First-principles data

1. Ir2RhCo3 (P3m1), (11-20) surface, 6.6 Å film: vdW-DF-C09 work function 4.45 eV
2. Fe5CoGe6 (P2/m), (001) surface, ending in half a plane of FeGe over Ge and 2 Fe: r2SCAN work function 4.54 eV